HfTiMoAu in P4mm was studied in DFT (r2SCAN), where its bulk modulus B0 equals 164 GPa. Within DFT (r2SCAN), WFeP₈ in P3̄1c is found to have a bulk modulus B0 of 160 GPa. Within DFT (r2SCAN), Sc3Ni6Zn2 in Im-3m is found to have a bulk modulus B0 of 124 GPa. Within DFT (r2SCAN), cubic pyrochlore lead pyrotantalate is found to have a bulk modulus B0 of 173 GPa. Within DFT (r2SCAN), Y3Mg2Ag in P4/mmm is found to have a bulk modulus B0 of 50 GPa. Within r2SCAN+U, Mn6OF11 in C2 is found to have a bulk modulus B0 of 104 GPa. Within DFT (r2SCAN), VPt₉Al₂ in P4/mmm is found to have a bulk modulus B0 of 251 GPa. Within DFT (r2SCAN), YCo₂GeP in I4mm is found to have a bulk modulus B0 of 142 GPa. Within r2SCAN+rVV10, BaSrPdCu in R3m is found to have a bulk modulus B0 of 24 GPa. Within DFT (r2SCAN), Ir₇In in Fm3̄m (at the lattice parameters of Pt₇In) is found to have a bulk modulus B0 of 235 GPa. Within r2SCAN+rVV10, Lu₂IrIn in Fm3̄m is found to have a bulk modulus B0 of 114 GPa. Within DFT (r2SCAN), YWB₄ in Pbam is found to have a bulk modulus B0 of 229 GPa.